F12Mn3Rb4 (space group I4_1/amd, no. 141) by r2SCAN+U → unit cell volume 1214 Å³, number of atoms in the cell 76
AgSn (space group Pm-3m, no. 221) by r²SCAN → cell volume V (Z = 1) 44.17 Å³
Ca5Cd4Sn (space group P4/mmm, no. 123) by GGA-PBEsol → cell volume 267.8 Å³, number of atoms in the cell 10
InMnScSe3 (space group Cmcm, no. 63) by GGA-PBEsol (remark: not the ground state) → unit cell volume 539.0 Å³, number of atoms in the cell 24
IPbSbSe2 (space group C2/m, no. 12) by r²SCAN → unit-cell volume 667.0 Å³, number of atoms in the cell 20
Mo2Ta3 (space group I4/mmm, no. 139) by EAM (force field) → conventional cell volume 169.8 Å³, number of formula units Z 2
S2Se2SnW (space group P-6m2, no. 187) by PBE+D3(BJ) → unit cell volume 124.5 Å³, number of atoms in the cell 6
Al2CoLi3 (space group P-3m1, no. 164) by GGA-PBE → volume of the conventional unit cell (6 atoms) 82.80 Å³